We ran r²SCAN on rutile MgF2 [P42/mnm] and found that its strongest infrared line is 461 cm-1, its strongest infrared line's intensity is 326 km/mol, its total infrared intensity is 804 km/mol and its highest polar longitudinal frequency is 623 cm-1.

We ran r²SCAN+rVV10 on CsCl-type TlCl and found that its computed least direct gap with spin-orbit coupling is 2.18 eV. Measurements on TlCl (Pm-3m) find a smallest direct gap of 3.42 eV.